First-principles data

Within DFT-r2SCAN, the (110) surface of β-PbF2 (terminated by PbF2 over PbF2) is found to have a surface formation energy of 0.28 J/m2.

Within DFT-r2SCAN, Heusler LiRh2Si is found to have a cell volume per atom of 11.8 Å³ per atom.

LiCaPaF8 (I-4) was studied in r2SCAN shifted to the HSE06 gap+SOC, where its photon energy at which the direct absorption coefficient reaches 1 μm⁻¹ equals 6.12 eV, its calculated absorption onset relative to the band gap equals 0.01 eV, its photon energy at which the direct absorption coefficient reaches 10 μm⁻¹ equals 6.67 eV, its coefficient of direct absorption for 589 nm light equals 0.00 per μm and its maximum theoretical PV efficiency for a 0.5-micrometer-thick absorber (direct absorption only) equals 0.0 %.

Within DFT-r2SCAN, ZrPd5P (P4/mmm) is found to have a (ρλ)_max (worst transport axis) of 34.3 ×10⁻¹⁶ Ω m².

Within DFT-r2SCAN, La2NbIr4Ge3 (P-4m2) is found to have a g(E_F) of 0.73 per eV per atom.

Within DFT-HSE06, CrAl3 (I4/mmm) is found to have a formation energy per atom of -0.18 eV atom⁻¹. As measured, CrAl3 (phase not stated) has a formation enthalpy of -12 kcal/mol (298 K).

Within DFT-r2SCAN, CuMnGaSe3 (Cm) is found to have a principal component of the electric field gradient at the copper site of 2.13 ×10²¹ V/m², a Cu-site field-gradient asymmetry parameter of 0.46, a magnitude of the Cu quadrupole coupling constant of 11.3 MHz, a Cu NQR frequency ν_NQR (highest line) of 5.87 MHz, a principal component of the electric field gradient at the manganese site of -1.34 ×10²¹ V/m² and a Mn-site field-gradient asymmetry parameter of 0.45.

Gold-site silver (site 2 of 5) in Au14ZnIn (P4/mmm) (1 of 28 replaced) was studied in OFR2 (remark: doubtful: it includes the strain energy of another functional's geometry), where its ΔE_sub equals -0.21 eV.